Simulation summary

MgCd₂S₃ (space group P3̄m1), biaxial ε∥ = -1%, (0001) plane / DFT-HSE06 / calculated smallest direct gap: 2.506 eV
Li6AsSb (space group P-6m2) / BEEF-vdW / calculated smallest direct gap: 1.669 eV